DFT results

crystal; symmetry; method; remark; result
Hg3Zn2SeTe4; R3m; DFT-PBEsol; -; "cell volume (hexagonal axes) 919.7 Å³; number of formula units Z 3; volume per atom 30.66 Å³"
HfMn; Pm-3m; DFT-r2SCAN; -; "cell volume (Z = 1) 35.68 Å³; volume per atom 17.84 Å³"
cubic MnZn; Pm3̄m, no. 221; revPBE; not the ground state; "cell volume 28.40 Å³; number of atoms in the cell 2; volume per atom 14.20 Å³"
orthorhombic Ba₂CoAgN₂; Pmmm, no. 47; DFT-PBEsol; -; cell volume (6 atoms) 117.7 Å³
monoclinic MgGa₂SnN₄; Pc, no. 7; DFT-r2SCAN; -; "cell volume 201.0 Å³; number of atoms in the cell 16; volume per atom 12.56 Å³"
theta-Al₂O₃; -; SevenNet-l3i5+D3(BJ) (machine-learned potential); -; "cell volume (Z = 4) 189.2 Å³; volume per atom 9.458 Å³"
orthorhombic Nb₂C; Pnma, no. 62; vdW-DF2; -; "cell volume 178.6 Å³; number of formula units Z 4"
Sc5Si4; C2/m; DFT-HSE06; -; cell volume (18 atoms) 336.7 Å³
monoclinic Tl₃₁Bi(P₂O₇)₈; Cm, no. 8; DFT-r2SCAN; -; "cell volume 3621 Å³; number of formula units Z 2; volume per atom 17.41 Å³"
trigonal CuInSe₂; P3m1, no. 156; r²SCAN+SOC; -; "cell volume 98.44 Å³; number of formula units Z 1"
half-Heusler LiCdP; -; DFT-r2SCAN; -; "cell volume (12 atoms) 225.7 Å³; volume per atom 18.81 Å³"
rhombohedral Zr₂Ti₄NbN₇; R3̄m, no. 166; DFT-PBE; -; "cell volume (hexagonal axes) 440.8 Å³; number of atoms in the cell 42"
trigonal HgZn₃Te₄; P3m1, no. 156; DFT-PBEsol; -; cell volume (8 atoms) 235.9 Å³
trigonal In₃P₂As; P3m1, no. 156; DFT-r2SCAN; -; "cell volume (6 atoms) 159.5 Å³; volume per atom 26.58 Å³"
trigonal Ta₅ZrCN₂; P3m1, no. 156; DFT-r2SCAN; -; cell volume (9 atoms) 125.2 Å³
orthorhombic Na₂LiTlBr₄; Cmcm, no. 63; r²SCAN+rVV10; -; "cell volume 881.3 Å³; number of atoms in the cell 32; volume per atom 27.54 Å³"